Calculated properties

Task: estimate the r2SCAN meta-GGA result for Y3CoNi2Al3 [P-62m] (remark: the crystal is unstable).
Answer: −ΔE for reaction with Mg(s) 0.72 eV per Mg atom